| Crystal | Symmetry | Case | Theory | Result |
|---|---|---|---|---|
| MgZn5As4 | Fddd | no spin | r2SCAN+rVV10 | volume per atom 20.6 Å^3/atom |
| Ta2V2WCr | P4mm | - | vdW-DF3-opt2 | density of states within about 0.2 eV of the Fermi energy 1.131 states/eV per atom |